Computed values

Calculations on the barium cobalt nitride BaCo₂N₂ (I4/mcm, no. 140) with DFT (r2SCAN) yield a resistivity times mean free path along worst axis of 178 ×10⁻¹⁶ Ω m².
Calculations on the vanadium chromium aluminum carbide VCrAlC (P-6m2, no. 187) with DFT (r2SCAN) yield a resistivity times mean free path along worst axis of 105 ×10⁻¹⁶ Ω m².
Calculations on Ru₂Sb₃Te (Pm, no. 6) with DFT (r2SCAN) yield a resistivity times mean free path along worst axis of 339 ×10⁻¹⁶ Ω m².
Calculations on Mg2HfZr4 (Cmmm) with DFT (r2SCAN) yield a resistivity times mean free path along worst axis of 38.5 ×10⁻¹⁶ Ω m².
With DFT (r2SCAN), we obtain for V5Si2P (I4/mcm) a resistivity times mean free path along worst axis of 11.5 ×10⁻¹⁶ Ω m².
Calculations on Ca₃MgPt₈ intermetallic (R3m, no. 160) with DFT (r2SCAN) yield a resistivity times mean free path along worst axis of 13.8 ×10⁻¹⁶ Ω m².
With DFT (r2SCAN), we obtain for D022 TaPd3 (I4/mmm) a resistivity times mean free path along worst axis of 17.8 ×10⁻¹⁶ Ω m².
With DFT (r2SCAN), we obtain for SrCa₂LaAg₄ intermetallic (R-3m, no. 166) a resistivity times mean free path along worst axis of 17.1 ×10⁻¹⁶ Ω m².
Calculations on the lanthanum osmium silicide LaOsSi (P4/nmm, no. 129) with DFT (r2SCAN) yield a resistivity times mean free path along worst axis of 17.4 ×10⁻¹⁶ Ω m².
Calculations on SrScPt (P4/nmm) with DFT (r2SCAN) yield a resistivity times mean free path along worst axis of 49.4 ×10⁻¹⁶ Ω m².
Calculations on SrZn2GaSi (Imm2) with DFT (r2SCAN) yield a resistivity times mean free path along worst axis of 50.3 ×10⁻¹⁶ Ω m².
Calculations on TiCo₂Sn₂ intermetallic (Pmmn, no. 59) with DFT (r2SCAN) yield a resistivity times mean free path along worst axis of 123 ×10⁻¹⁶ Ω m² and a spin polarisation of current of 7 %.
Calculations on NbRuPtGa intermetallic (I-4m2, no. 119) with DFT (r2SCAN) yield a resistivity times mean free path along worst axis of 88.0 ×10⁻¹⁶ Ω m².
Calculations on ScPt₂Cu intermetallic (I4/mmm, no. 139) with DFT (r2SCAN) yield a resistivity times mean free path along worst axis of 14.5 ×10⁻¹⁶ Ω m².
With DFT (r2SCAN), we obtain for the lithium chromium protactinium selenide Li₃Cr₂PaSe₆ (C2/m, no. 12) a resistivity times mean free path along worst axis of 261 ×10⁻¹⁶ Ω m² and a spin polarisation of current of 100 %.
Calculations on the palladium platinum phosphide Pd₂PtP (Pnma, no. 62) with DFT (r2SCAN) yield a resistivity times mean free path along worst axis of 19.9 ×10⁻¹⁶ Ω m².